Calculated properties

With PBEsol on HSE06 bands + SOC, we obtain for holes in alpha-AlF3 in R-3c (remark: At their thermal speed the carriers would travel less than 0.5 nm between collisions, so transport in bands, which the calculation assumes, doesn't hold) an a-axis conductivity mass at 300 K of 7.0 m₀ and a conductivity effective mass m*σ along c (T = 300 K) of 4.0 m₀.